When SrRh3Si2 (space group P6/mmm) is calculated with DFT (r2SCAN), the Sr-4d N(EF) per eV per Sr atom is 0.13, the Rh-4d N(EF) per eV per Rh atom is 0.32 and the Si-3p N(EF) per eV per Si atom is 0.23.
We ran DFT (r2SCAN) on a Cs3Yb(SO4)3(010) slab (space group Cc, monoclinic) (CsO termination above Cs, from the bulk band edges) and found that its E_vac − E_CBM is 5.10 eV.